DFT results

r2SCAN+rVV10 run on Ba4P2Pd in I-42d, No. 122, at 300 K finished: lattice heat conductivity = 1.3 W m-1 K-1, isotopically pure κ_ph = 1.3 W m-1 K-1, lattice thermal conductivity at a crystallite size of 100 nm = 0.98 W m-1 K-1, lattice thermal diffusivity (D_lat) = 1.0 mm²/s, constant-volume heat capacity = 1.23 MJ/(m³ K), heat-capacity-weighted anharmonic phonon linewidth as a percentage of frequency = 2.5
r2SCAN+rVV10 run on CsGeS3Sc in P21/m, No. 11, at 300 K finished: phononic part of the thermal conductivity for heat flow along the crystallographic a axis = 1.1 W m-1 K-1, b-axis lattice thermal conductivity = 3.0 W m-1 K-1, phonon thermal conductivity parallel to c = 1.1 W m-1 K-1